Calculations on Mn13Ge2I24 [#147] with r2SCANh (remark: the magnetic order is undecided) yield a magnetic moment per formula unit of 49.00 μB. Calculations on Fe5Co4Si3 [Imm2] with optPBE-vdW (remark: another spin order may be lower) yield a net moment of 15.48 μB per formula unit. With HSEsol, we obtain for Na2O [#225] a net moment per formula unit of 0.00 μB. Calculations on Mn20Co59 [I-4] with r²SCAN yield a total magnetic moment of 179.87 μB/formula unit. With PBEsol, we obtain for Pt5Fe4Mn [#10] (remark: not the ground state) a net moment of 16.71 μB/formula unit. With r2SCAN+rVV10, we obtain for KNiCl3 [Imma] a net magnetic moment per formula unit of 0.00 μB. With r2SCAN+rVV10, we obtain for SnTh3Se7 [#6] a magnetic moment of 0.00 μB/formula unit. With PBE+U, we obtain for cubic CsMnF3 [Pm-3m] a total magnetic moment per formula unit of 0.00 μB. Calculations on VAl2Fe [I4/mmm] with PBEsol (remark: another spin order may be lower) yield a net moment per formula unit of 3.27 μB. With LDA, we obtain for LaNi5 [P6/mmm] a net moment per formula unit of 0.29 μB. Calculations on I-Cu2WS4 [I-42m] with rev-vdW-DF2 yield a total spin moment of 0.00 μB per formula unit. With r²SCAN, we obtain for MoYN2 [#62] a total spin moment of 0.00 μB/formula unit.